First-principles data

Task: estimate the DFT (PBEsol) result for monoclinic Ag10InSn (space group C2/m).
Answer: unit cell volume 420.1 Å³ and number of formula units Z 2